| crystal | space group | case | functional | result | measured |
|---|---|---|---|---|---|
| Hf2ZnN(11-20) surface | R-3m, No. 166 | 8.0 Å thick | LDA | WF 3.05 eV | - |
| Fe3Pt | Pm-3n | spins 120° order | PBEsol | net spin moment 0.00 μB per atom | Fe3Pt (Cu3Au (L1_2) type, ordered, Pm-3m): saturation moment per atom = 2.2 μB (extrapolated to 0 K, magnetization) |